DFT results

Calculations on sulfur-site bromine in tetragonal PtS (P4₂/m, No. 84) (at the defect's most favorable μ limit) with r²SCAN with HSE06 band edges yield a ΔHf (EF = E_VBM + Eg/2) of 1.73 eV.

With r²SCAN+rVV10, we obtain for amorphous Si54Mg40B6 oxynitride with 35% N (remark: a learned potential made the glass) an ε∞ of 3.03 and an εs of 7.84.

Calculations on MnSnGeCl6 (P-31c) with r²SCAN+U+rVV10 shifted to the HSE06 gap yield a long-wavelength refractive index of 2.13, a high-frequency dielectric constant of 4.54, an index of refraction n for 589 nm light of 2.24, an optical anisotropy Δn in the long-wavelength limit of 0.012, a Δn at 589 nm of 0.007 and an Abbe number of 14.

With r²SCAN, we obtain for tetragonal Mo₄Nb₃ (I4/mmm, No. 139) an energy width ΔE of the hyperbolic window of 0.00 eV and a ⟨ε2^inter⟩ (800–2500 nm) of 36.

Calculations on rhombohedral In₄CdSb₄S (R3m, No. 160) with r²SCAN+rVV10 yield an elastic modulus c11 of 80.7 GPa, an elastic modulus c12 of 32.8 GPa, an elastic modulus c13 of 28.1 GPa, an elastic modulus c33 of 84.3 GPa, an elastic modulus c44 of 17.9 GPa and an elastic modulus c14 of -7.1 GPa.

With r²SCAN, we obtain for YbIr (Pm-3m) a magnetization M of 0.33 μB per atom.

Calculations on hexagonal AuUGe (P6₃/mmc, No. 194) with r²SCAN yield a bare conduction-electron plasma energy Ep of 1.68 eV, a lowest plasmon energy of 14.18 eV, a percentage of solar radiation absorbed by an opaque slab of 49 %, a daylight transmittance of a 10 nm film of 23 % and a ⟨ε2^inter⟩ (800–2500 nm) of 23.

With r²SCAN, we obtain for orthorhombic Cm(CN₂)F (Cmcm, No. 63) a volume per atom of 12.4 Å^3/atom.

With r²SCAN+rVV10, we obtain for monoclinic In₃SbS₆ (P2₁/m, No. 11) an electron DOS effective mass of 1.4 m_0, a conduction band effective density of states Nc at 300 K of 4.1e+19 cm⁻³, a splitting between the lowest and second-lowest conduction bands of 0.00 eV, a hole effective mass of 2.1 m_0, a valence-band density-of-states effective mass of 3.4 m_0 and a NV (300 K) of 1.6e+20 cm⁻³.

Calculations on tetragonal GePbS₄ (I4̄, No. 82) with DFT-LDA (remark: doubtful: it includes the strain energy of another functional's geometry) yield a ΔEf of -0.21 eV per atom.

With GW (G0W0 from r²SCAN), we obtain for low-temperature monoclinic BaBiO3 (P21/c) a calculated band gap Eg of 0.77 eV.

Calculations on GeOSe (P21/c) with r²SCAN+rVV10 yield an elastic modulus c11 of 20.3 GPa, an elastic modulus c12 of 8.4 GPa, an elastic modulus c13 of 19.8 GPa, an elastic modulus c22 of 42.3 GPa, an elastic modulus c23 of 9.6 GPa and an elastic modulus c33 of 88.2 GPa.

With r²SCAN, we obtain for monoclinic Ta₂Mg₃O₈ (C2/c, No. 15) (for T = 300 K) a κL along a in a single 100 nm grain of 3.9 W/mK, a b-axis lattice thermal conductivity of a single 100 nm grain of 3.3 W/mK and a lattice contribution to the thermal conductivity along c within one grain of size 100 nm of 3.3 W/mK.

Calculations on monoclinic V₃O₄F₂ (Pc, No. 7) with HSE yield a calculated band gap Eg of 1.80 eV.

Calculations on Ca5Si7 (P-62m) with r²SCAN yield a spectral reflectance R(λ) at 450 nm of 44 %, a spectral reflectance R(λ) at 550 nm of 38 %, a spectral reflectance R(λ) at 633 nm of 36 % and a spectral reflectance R(λ) at 650 nm of 36 %.

With HSE, we obtain for monoclinic AlBiBaO₄ (P2₁/m, No. 11) a calculated band gap Eg of 4.13 eV.